DFT results

r2SCAN+rVV10 gives ZnBe4Te5 (P2_1) a net magnetic moment μ of 0.00 Bohr magnetons per atom.
r2SCAN+rVV10 gives the La2Pd2O5(100) [P4_2/m]/Sr3SiO5(100) [P4/ncc] interface a work per unit area to separate the interface into two free surfaces of 1.66 J m⁻², a shortest interatomic distance across the interface of 2.27 Å and an interfacial dipole of 2.12 eV.